First-principles data

Crystal	Space group	Theory	Remark	Result
monoclinic RuBi2CaO8	P2/m	r2SCAN meta-GGA	-	net magnetic moment 0.00 μB per formula unit
tetragonal AlLaN2	I-42d	r2SCAN meta-GGA	-	total magnetic moment 0.00 μB/formula unit
orthorhombic MnCa2P2	Ibam	r2SCAN meta-GGA	-	total spin moment 0.00 μB per formula unit
CaSO4	P6222	r²SCAN+rVV10	-	magnetic moment 0.00 μB/formula unit
orthorhombic AgTh2Li3Si4	C222	r2SCAN meta-GGA	-	magnetic moment 0.00 μB per formula unit
Mn4Pt3Ni	P4/mmm	LDA (VWN)	other calculations of this phase find no net moment	total magnetic moment per formula unit 17.33 μB
orthorhombic AlMn4Zr5	Pmmm	r2SCAN meta-GGA	-	total spin moment 0.00 μB per formula unit
orthorhombic SnCuO2	Imma	PBE+D3(BJ)	another spin order may be lower	total spin moment per formula unit 0.68 μB
rock-salt MnO	Fm-3m	WC	not the ground state	total magnetic moment 4.73 μB per formula unit
Fe2Pt	I4/mmm	r2SCAN meta-GGA	-	magnetic moment per formula unit 6.43 μB
orthorhombic MnInO2	Pna21	PBE+U	-	total moment μ_tot 0.00 μB per formula unit
monoclinic Sc3SiB6	P2/m	r2SCAN meta-GGA	-	magnetic moment 0.00 μB/formula unit